Cd3Cu (Pmm2) was studied in r2SCAN meta-GGA, where its unit cell volume equals 73.93 Å³ and its number of atoms in the cell equals 4.
cubic SrRuO3 was studied in r2SCAN meta-GGA, where its conventional cell volume (Z = 1) equals 61.47 Å³ and its volume per atom equals 12.29 Å³.
NbTe2I2 (C2/m) was studied in r2SCAN+rVV10, where its cell volume (Z = 4) equals 661.6 Å³.
Within r2SCAN meta-GGA, LiCdZn (P3m1) is found to have a conventional cell volume of 50.25 Å³ and a number of atoms in the cell of 3.
Within GGA-PBE, face-centered cubic K is found to have a unit cell volume of 253.0 Å³, a number of atoms in the cell of 4 and a volume per atom of 63.26 Å³.
Y2Hf3N6 (C2/m) was studied in HSE06 hybrid DFT, where its cell volume equals 302.5 Å³ and its number of atoms in the cell equals 22.
HfPtAg (I4mm) was studied in GGA-PBEsol, where its volume of the unit cell (6 atoms) equals 104.0 Å³ and its volume per atom equals 17.34 Å³.
Within r2SCAN meta-GGA, V4Mn5Os (Cmmm) (remark: doubtful) is found to have a cell volume V of 277.1 Å³, a number of atoms in the cell of 20 and a volume per atom of 13.85 Å³.
CoNi3Fe4 (R3m) was studied in GGA-PBEsol, where its volume of the conventional unit cell (hexagonal axes) equals 258.5 Å³ and its number of formula units Z equals 3.
HfWN2 (P-6) was studied in PET-MAD-S 1.6 (machine-learned potential), where its unit cell volume equals 138.6 Å³, its number of atoms in the cell equals 12 and its volume per atom equals 11.55 Å³.
Within r2SCAN+rVV10, Pb2SnIF5 (Cm) is found to have a unit cell volume of 345.6 Å³ and a number of atoms in the cell of 18.
Within r2SCAN+rVV10, LiGaGe (P6_3mc) is found to have a cell volume of 101.2 Å³ and a number of atoms in the cell of 6.